Computed values

r2SCAN+rVV10 predicts that Pm-3m Ti3InN(100) on Pm-3m BaZrO3(100) (remark: this method failed a lab check: work of separation) has a work of separation per unit area of 3.19 J/m².

r2SCAN+rVV10 gives the trigonal Sb2Te(0001)/hexagonal Ru(0001) interface a work of separation per unit area of 2.11 J/m², a shortest interfacial contact distance of 2.57 angstrom and a contact potential Vc of -1.15 eV.

r2SCAN+rVV10 predicts that the Pd(001)/W-terminated tungsten carbide-structured WC(0001) interface has an interface separation energy of 5.52 J/m², a metal–substrate work of adhesion Wa (not exceeding 2σ_metal) of 4.20 J/m², a wetting angle of 0 ° and an interface spacing of 2.09 angstrom.

r2SCAN+rVV10 gives the cubic HoAs(100)/monoclinic Y2SiO5(10-1) interface (remark: this method failed a lab check: work of separation) a work of separation per unit area of 1.05 J/m².